Cu2HgSnTe3S in Cm was studied in r2SCAN+rVV10 (remark: may be too low, without LO-TO splitting), where its highest lattice vibrational frequency equals 302 cm⁻¹.